DFT results

Q: What does DFT (r2SCAN) give for Ca6PdGe2 (P-62m)?
A: The volume is 27.7 Å³/atom.

Task: estimate the DFT (r2SCAN) result for HgZn2O3 (Fdd2) (at 300 K).
Answer: frequency below which heat is carried (50%) 98 cm-1 and frequency below which heat is carried (90%) 176 cm-1

Q: What does DFT (r2SCAN) give for VPt2Zn (P4/mmm)?
A: The mean Bader basin volume (V) is 9.6 Å³, the mean Bader basin volume (Pt) is 18.6 Å³ and the mean Bader basin volume (Zn) is 10.5 Å³.

Task: estimate the r2SCAN+rVV10 with HSE06 band edges result for N substituting for S in AgCd2InS4 (I-42m) (at the defect's most favorable μ limit).
Answer: formation energy with Fermi level in mid gap 3.96 eV

Task: estimate the optPBE-vdW result for ZnCd2C3N6 (C2/m) ((010) plane strained biaxially by +2%, remaining dimensions unchanged).
Answer: calculated band gap 2.01 eV

Q: What does DFT (r2SCAN) give for Si as a dilute alloying solute in Yb5Pb3 (P63/mcm) (remark: it replaces Pb; with a chemical potential of -0.84 eV for the replaced atom)?
A: The heat of solution from its element is -0.50 eV.

Q: What does r2SCAN+rVV10 give for Pb4Bi2Te7 (R-3m)?
A: The energy above hull is 6 meV/atom, the cohesive energy is 3.09 eV/atom, the density is 7.92 g/cm³ and the formation energy with spin-orbit coupling is -0.315 eV/atom.

Q: What does r2SCAN+rVV10 give for tetragonal AlInAs2(100) [zincblende (110)] grown on tetragonal bismuth oxytelluride (103)?
A: The work of separation is 0.825 J/m², the shortest distance across is 1.76 Å and the interface dipole is 0.591 eV.

Q: What does DFT (r2SCAN) give for LaZn (Pmma)?
A: The mean Bader charge (La) is 1.09 e and the mean Bader charge (Zn) is -1.09 e.

Task: estimate the r2SCAN with spin–orbit coupling result for Mo3Te2Se2S2 (P3m1) (remark: The undoped crystal's own electrons and holes change the coefficient by 10 μV/K or more up to 10²⁰ per cm³ at 300 K, up to 10²¹ at 600 K and up to 10²¹ at 900 K, and the second set's often at heavier doping and lower temperature too. Those values hang on the overlap, and on giving electrons and holes the same relaxation time. r2SCAN can close a real gap. HSE06 gives these bands no gap).
Answer: undoped Seebeck coefficient (300 K) 23 μV/K, undoped Seebeck coefficient (600 K) 10 μV/K and undoped Seebeck coefficient (900 K) -1 μV/K

Q: What does DFT (r2SCAN) give for Dy3InC (Pm-3m)?
A: The reflectance (450 nm) is 48 %, the reflectance (550 nm) is 45 %, the reflectance (633 nm) is 45 % and the reflectance (650 nm) is 45 %.

Q: What does DFT (r2SCAN) give for TaReB (Pmma)?
A: The volume is 12.5 Å³/atom.